r2SCAN+U gives MnSc2TeO8 (#65) (for T = 600 K) a lattice contribution to the thermal conductivity parallel to a of 9.7 W/mK, a b-axis lattice thermal conductivity of 6.9 W/mK and a κph ∥ c of 13 W/mK.
r2SCAN+rVV10 predicts that chalcopyrite copper aluminium ditelluride (for T = 300 K) has a lattice contribution to the thermal conductivity parallel to a of 11 W/mK, a b-axis lattice thermal conductivity of 11 W/mK and a κph ∥ c of 11 W/mK. When it is measured, the thermal conductivity is 0.032 W/(cm K) (chalcopyrite).
r2SCAN+U gives MgFeCr4O8 (#8) (for T = 600 K) a κph of 9.4 W/mK, an isotopically pure lattice thermal conductivity of 9.5 W/mK, a κph with boundary scattering for 100 nm grains of 5.6 W/mK, a lattice thermal diffusivity αL of 2.6 mm²/s, a constant-volume volumetric heat capacity ρc_v of 3.62 MJ/(m³ K) and a heat-capacity-weighted anharmonic linewidth (% of frequency) of 1.6.
r2SCAN gives BaH2 (Pnma) (at 300 K) a lattice contribution to the thermal conductivity parallel to a of 5.2 W/mK, a b-axis lattice thermal conductivity of 5.8 W/mK and a κph ∥ c of 5.4 W/mK.
r2SCAN predicts that BaBiAlO4 (#11) (for T = 300 K) has a lattice contribution to the thermal conductivity parallel to a of 0.93 W/mK, a b-axis lattice thermal conductivity of 1.5 W/mK and a κph ∥ c of 1.1 W/mK.
r2SCAN gives CuSi2P3 (#44) (for T = 300 K) a κph of 30 W/mK, an isotopically pure lattice thermal conductivity of 30 W/mK, a κph with boundary scattering for 100 nm grains of 10 W/mK, a lattice thermal diffusivity αL of 15 mm²/s, a constant-volume volumetric heat capacity ρc_v of 1.91 MJ/(m³ K) and a heat-capacity-weighted anharmonic linewidth (% of frequency) of 0.63.
r2SCAN predicts that β-zirconium monosilicide (for T = 600 K) (remark: metallic, and in good metals electrons carry most of the heat; by r2SCAN, their part is 55 W/(m K) at 300 K; the lattice part leaves out scattering by electrons, so may be too high) has a lattice contribution to the thermal conductivity parallel to a of 16 W/mK, a b-axis lattice thermal conductivity of 15 W/mK and a κph ∥ c of 19 W/mK.
r2SCAN+U predicts that CoAsO4 (#109) (for T = 300 K) has a κph of 38 W/mK, an isotopically pure lattice thermal conductivity of 38 W/mK, a κph with boundary scattering for 100 nm grains of 20 W/mK, a lattice thermal diffusivity αL of 12 mm²/s, a constant-volume volumetric heat capacity ρc_v of 3.05 MJ/(m³ K) and a heat-capacity-weighted anharmonic linewidth (% of frequency) of 0.60.
r2SCAN gives La3CrWO6S3 (#176) (for T = 600 K) a lattice contribution to the thermal conductivity parallel to a of 1.5 W/mK, a b-axis lattice thermal conductivity of 1.5 W/mK and a κph ∥ c of 2.7 W/mK.
r2SCAN gives calcium zirconium trioxide (CaZrO3) (#148) (for T = 600 K) a κph of 5.0 W/mK, an isotopically pure lattice thermal conductivity of 5.1 W/mK, a κph with boundary scattering for 100 nm grains of 3.7 W/mK, a lattice thermal diffusivity αL of 1.8 mm²/s, a constant-volume volumetric heat capacity ρc_v of 2.84 MJ/(m³ K) and a heat-capacity-weighted anharmonic linewidth (% of frequency) of 4.1.
r2SCAN gives Ca2GaRuO6 (#14) (for T = 300 K) a lattice contribution to the thermal conductivity parallel to a of 6.7 W/mK, a b-axis lattice thermal conductivity of 6.5 W/mK and a κph ∥ c of 7.3 W/mK.
r2SCAN+U predicts that V2SiO5 (#70) (for T = 600 K) has a κph of 6.5 W/mK, an isotopically pure lattice thermal conductivity of 6.5 W/mK, a κph with boundary scattering for 100 nm grains of 5.6 W/mK, a lattice thermal diffusivity αL of 2.0 mm²/s, a constant-volume volumetric heat capacity ρc_v of 3.28 MJ/(m³ K) and a heat-capacity-weighted anharmonic linewidth (% of frequency) of 3.2.
r2SCAN gives Ba4Ta2WO12 (#160) (for T = 600 K) a κph of 1.8 W/mK, an isotopically pure lattice thermal conductivity of 1.8 W/mK, a κph with boundary scattering for 100 nm grains of 1.7 W/mK, a lattice thermal diffusivity αL of 0.67 mm²/s, a constant-volume volumetric heat capacity ρc_v of 2.71 MJ/(m³ K) and a heat-capacity-weighted anharmonic linewidth (% of frequency) of 5.3.
r2SCAN predicts that LiSr2Be(B2O5)(BO3) (#14) (for T = 300 K) has a lattice contribution to the thermal conductivity parallel to a of 1.1 W/mK and a κph ∥ c of 1.1 W/mK.
r2SCAN+U predicts that wolframite-type NiMoO4 (P2/c) (at 600 K) has a lattice contribution to the thermal conductivity parallel to a of 3.8 W/mK, a b-axis lattice thermal conductivity of 3.0 W/mK and a κph ∥ c of 5.9 W/mK.
r2SCAN gives AgTaWO6 (#146) (for T = 300 K) a lattice contribution to the thermal conductivity parallel to a of 4.6 W/mK, a b-axis lattice thermal conductivity of 4.6 W/mK and a κph ∥ c of 4.6 W/mK.